Computed values

Crystal & Space group & Case & Method & Remark & Result \\
\hline
PdRh$_3$Te$_8$ & C2/m & - & r2SCAN+rVV10 & - & rigidity modulus 25.3 GPa; Young's modulus of elasticity 66.4 GPa; Poisson's ratio (μ) 0.31; ρ$_{calc}$ 8.22 g/cm³; bulk modulus under hydrostatic loading 55.2 GPa; universal anisotropy index A^U 0.84 \\
Sr2Pd2Ag & C2/c & - & r²SCAN & - & average atomic basin volume of strontium from Bader analysis 19.9 Å³; average atomic basin volume of palladium from Bader analysis 27.2 Å³; average atomic basin volume of silver from Bader analysis 27.5 Å³ \\
La$_9$Pb$_3$C$_2$ & P$\bar{3}$m1 & - & r²SCAN & the magnetic order is undecided & net magnetic moment μ 0.1 μB/atom \\
BaPd$_2$As & I4$_1$/amd & - & r2SCAN+rVV10 & - & ε$_2$ at 0.5 eV excluding the intraband (Drude) term 24; ε$_2$ at 0.75 eV excluding the intraband (Drude) term 13; ε$_2$ at 1 eV excluding the intraband (Drude) term 8.3; ε$_2$ at 1.25 eV excluding the intraband (Drude) term 9.3; ε$_2$ at 1.5 eV excluding the intraband (Drude) term 17; ε$_2$ at 2 eV excluding the intraband (Drude) term 11 \\
sodium metasilicate & Cmc2$_1$ & hole carriers & HSE06 + spin-orbit coupling & - & peak τ-scaled power factor σS²/τ at 300 K 21 ×10¹⁰ W/(m K² s); peak τ-scaled power factor σS²/τ at 600 K 27 ×10¹⁰ W/(m K² s); peak τ-scaled power factor σS²/τ at 900 K 25 ×10¹⁰ W/(m K² s) \\
TiGa$_2$ & I4$_1$/amd & - & r²SCAN & - & net magnetic moment μ 0.0 μB/atom \\
ZrZnIn & P6$_3$/mmc & - & r²SCAN & - & average interband contribution to Im(ε) in the 800–2500 nm range 25 \\
Bi$_{10}$O$_{12}$(SeO$_4$)$_3$ & C2 & n-type carriers & r2SCAN + spin-orbit coupling & - & thermopower at 600 K for a doping level of 1e+18 cm⁻³ -602 μV K⁻¹; thermopower at 600 K for a doping level of 1e+19 cm⁻³ -404 μV K⁻¹; thermopower at 600 K for a doping level of 1e+20 cm⁻³ -209 μV K⁻¹; thermopower at 600 K for a doping level of 1e+21 cm⁻³ -44 μV K⁻¹ \\
Na2NbBr6 & R-3 & - & r2SCAN+rVV10 & - & μ_0M_s 0.044 T \\
P63/mmc Ti(10-10) on Fm-3m BaS(100) & - & - & r2SCAN+rVV10 with HSE06 band edges & this method failed a lab check: a barrier's change between two metals on one substrate & E$_c$ − E$_F$ at the interface 0.259 eV; E$_F$ − E$_v$ at the interface 2.81 eV \\
La$_2$Cu$_5$Ga$_3$ & Pm & (112) facet & r²SCAN & - & γ$_{surf}$ 1.2 J/m2 \\
ErFeIr & Imma & (110) facet & r²SCAN & - & γ$_{surf}$ 2.0 J/m2 \\